- cubic Li2Cu6ZrTiTe8 (space group F-43m): WC ΔHf -0.44 eV/atom
- double perovskite Sr2MnTeO6 (space group P21/c): r2SCAN+U ΔHf -2.42 eV/atom
- tetragonal La5SnSe4 (space group I4/m): r2SCAN+rVV10 unscreened Drude plasma energy 3.86 eV, unscreened plasma energy (minimum over polarisation directions) 3.69 eV, first (lowest) plasmon energy 11.67 eV, solar absorptance at zero transmittance 59 %, light transmittance τv of a 10 nm layer 54 %, width of the hyperbolic frequency range 0.00 eV
- hexagonal InScAu2Si2 (space group P-6m2): r²SCAN volume per atom 18.3 Å³ per atom
- monoclinic Li2Sr3Al2ON4 (space group P21/c): r²SCAN r2SCAN-calculated ε_inf 4.66
- rhombohedral Ca6N2Te3 (space group R-3c): r2SCAN+rVV10 shifted to the HSE06 gap refractive index perpendicular to the c axis at 589 nm 2.65, RI at 589 nm (along c) 2.56
- orthorhombic CaB2S4 (space group Cccm): r²SCAN stiffness coefficient c11 192 GPa, stiffness coefficient c12 21.2 GPa, stiffness coefficient c13 21.2 GPa, stiffness coefficient c22 91.5 GPa, stiffness coefficient c23 23.3 GPa, stiffness coefficient c33 92.0 GPa
- C8H11Br3Ti (space group P-1): r2SCAN+rVV10 average Ti Bader charge 1.83 e, average C Bader charge -0.10 e, average H Bader charge 0.05 e, average Br Bader charge -0.54 e
- cubic AgZnCr4Se8 (space group F-43m): r²SCAN 1D u_rms(Ag) at 0 K 0.044 Å, 1D u_rms(Zn) at 0 K 0.048 Å, 1D u_rms(Cr) at 0 K 0.044 Å, 1D u_rms(Se) at 0 K 0.041 Å
- tetragonal CoAuAl2 (space group P4/mmm): r2SCAN + spin-orbit coupling Co orbital moment for magnetization along the a axis 0.037 μB
- orthorhombic BaLaAuSeS2 (space group Cmcm), point defect Y_Ba, optimal growth conditions for forming the defect: r2SCAN+rVV10 with HSE06 band edges (remark: further charges may be stable) ΔHf (EF = E_VBM + Eg/2) 1.63 eV
- orthorhombic RbH2AsO4: r²SCAN average atomic basin volume of rubidium from Bader analysis 27.0 Å³, average atomic basin volume of hydrogen from Bader analysis 1.3 Å³, average atomic basin volume of arsenic from Bader analysis 8.3 Å³, average atomic basin volume of oxygen from Bader analysis 18.6 Å³
- tetragonal ZnFeGeO4 (space group P4122): r2SCAN+U shifted to the HSE06 gap calculated absorption threshold measured from the band-gap energy 1.30 eV, threshold energy for direct absorption of 10 per micrometer 4.51 eV, direct absorption coefficient at 589 nm 0.026 per μm, ideal solar cell efficiency for a 0.5 μm thick absorber with direct absorption only 6.5 %
- Sr2CaLaIr (space group P4/mmm): r²SCAN PDOS(EF) of strontium 4d orbitals per eV per atom of Sr 0.53, PDOS(EF) of calcium 3d orbitals per eV per atom of Ca 0.61, PDOS(EF) of lanthanum 5d orbitals per eV per atom of La 0.87, PDOS(EF) of lanthanum 4f orbitals per eV per atom of La 0.041, PDOS(EF) of iridium 5d orbitals per eV per atom of Ir 0.15
- orthorhombic La2Ir2Au (space group Immm): r²SCAN density of electronic states at εF 0.60 per eV per atom
- orthorhombic Nb3GaN (space group Cmcm): SCAN+rVV10 (remark: doubtful: it includes the strain energy of another functional's geometry) ΔHf -0.87 eV/atom
- Mg3Pd4In2 (space group P-3m1): MACE-MPA-0 (machine-learned potential) ΔHf -0.61 eV/atom
- rhombohedral CaY2ZrO6 (space group R3), point defect N_O, 9b position, fractional coordinates 0.01, 0.37, 0.78, optimal growth conditions for forming the defect: r2SCAN with HSE06 band edges ΔHf (EF = E_VBM + Eg/2) 1.44 eV
- CuCm4O7 (space group C2/m): r2SCAN shifted to the HSE06 gap threshold energy for direct absorption of 1 per micrometer 3.23 eV, calculated absorption threshold measured from the band-gap energy 0.02 eV, threshold energy for direct absorption of 10 per micrometer 3.23 eV, direct absorption coefficient at 589 nm 0.00 per μm, ideal solar cell efficiency for a 0.5 μm thick absorber with direct absorption only 2.6 %
- monoclinic Be2SnSiAs4 (space group C2): r2SCAN+rVV10 volume per atom 20.3 Å³ per atom
- rhombohedral CdZnSe2 (space group R3m): r2SCAN+rVV10 average phonon frequency of the Cd atoms 105 cm-1, average phonon frequency of the Zn atoms 136 cm-1, average phonon frequency of the Se atoms 155 cm-1
- tetragonal Ba4Zr3O10 (space group I4/mmm), point defect K_Ba, 4e site, x = 0, y = 0, z = 0.3, in the growth limit that most favours the defect: r2SCAN with HSE06 band edges defect formation energy of the 0 charge state for EF at the valence band edge 1.09 eV, defect formation energy of the -1 charge state for EF at the valence band edge 1.81 eV
- Y2Rh2Ga (space group C2/c): r²SCAN spectral reflectance R(λ) at 450 nm 49 %, spectral reflectance R(λ) at 550 nm 51 %, spectral reflectance R(λ) at 633 nm 52 %, spectral reflectance R(λ) at 650 nm 53 %
- monoclinic Zn2InO2(PO4) (space group C2/c), n-type conduction: HSE06 + spin-orbit coupling Seebeck coefficient S at T = 900 K and doping concentration 1e+18 cm⁻³ -504 μV/K, Seebeck coefficient S at T = 900 K and doping concentration 1e+19 cm⁻³ -308 μV/K, Seebeck coefficient S at T = 900 K and doping concentration 1e+20 cm⁻³ -132 μV/K